orthorhombic Sc4In3Te in #65 was studied in PET-OMat-S (machine-learned potential), where its cell volume V (16 atoms) equals 407.2 Å³.

Within DFT (r2SCAN), orthorhombic Zr4BN2 in #65 is found to have a unit cell volume of 203.8 Å³, a number of formula units Z of 2 and a volume per atom of 14.56 Å³.

cubic TaTi3 in #225 was studied in DFT (r2SCAN), where its cell volume (Z = 4) equals 278.7 Å³ and its volume per atom equals 17.42 Å³.

monoclinic Au8In in #12 was studied in PET-MAD-S 1.6 (machine-learned potential), where its unit cell volume equals 327.4 Å³ and its number of formula units Z equals 2.

orthorhombic BaSr2Hf3O9 in #65 was studied in MACE-MPA-0 (machine-learned potential), where its unit cell volume (Z = 2) equals 432.5 Å³.

rhombohedral PbSnSeTe in #160 was studied in SevenNet-l3i5 (machine-learned potential), where its volume of the unit cell (hexagonal axes) equals 376.1 Å³ and its number of formula units Z equals 3.

tetragonal Ti4Fe3Pt in #123 was studied in DFT (r2SCAN), where its unit cell volume (Z = 1) equals 112.5 Å³ and its volume per atom equals 14.06 Å³.

Within DFT (r2SCAN), tetragonal FePd2 in #139 is found to have a cell volume (Z = 2) of 84.90 Å³ and a volume per atom of 14.15 Å³.

Within DFT (PBE), L12 ScIr3 is found to have a volume of the unit cell of 61.39 Å³ and a number of atoms in the cell of 4.

Within r2SCAN+rVV10, orthorhombic Cs2PtPo2 in #36 is found to have a cell volume (40 atoms) of 1623 Å³.

Within DFT (PBEsol), orthorhombic Nb6Ta4MoTi in #44 is found to have a unit cell volume (24 atoms) of 413.9 Å³ and a volume per atom of 17.25 Å³.

monoclinic Cd2GeO4 in #12 was studied in DFT (PBEsol), where its cell volume V equals 164.3 Å³ and its number of atoms in the cell equals 14.